Within r²SCAN+rVV10, CaBi(PO$_{4}$)Cl$_{2}$ in P2$_{1}$ is found to have a unit cell volume of 315.9 Å³, a number of formula units Z of 2 and a volume per atom of 17.55 Å³.
Within r²SCAN+rVV10, Mg2Nb2O7 in C2/m is found to have a unit cell volume (22 atoms) of 293.9 Å³.
Within r²SCAN, LaRh$_{5}$Si$_{2}$ in I4/mmm is found to have a unit cell volume of 241.6 Å³, a number of atoms in the cell of 16 and a volume per atom of 15.10 Å³.
Sn$_{2}$STe in Pmn2$_{1}$ was studied in rVV10, where its unit cell volume equals 241.3 Å³ and its number of formula units Z equals 2.
Within r²SCAN+rVV10, SrSnSb in P4/nmm is found to have a unit cell volume of 204.7 Å³, a number of formula units Z of 2 and a volume per atom of 34.11 Å³.
Within LDA, Na$_{3}$Cl$_{2}$Br in P-3m1 is found to have a unit cell volume (Z = 1) of 130.4 Å³ and a volume per atom of 21.73 Å³.
Li$_{2}$MgMn$_{3}$O$_{8}$ in R-3m was studied in CHGNet 0.3.0 (machine-learned potential), where its unit cell volume (hexagonal axes) equals 434.6 Å³ and its number of formula units Z equals 3.
Within MS-B86bl, Pb4SSeTe2 in Pmm2 is found to have a unit cell volume of 251.6 Å³ and a number of formula units Z of 1.